formula, space group, functional, formation energy [eV/atom]
AgGa₄Al₇, P-3m1, r2SCAN, 0.06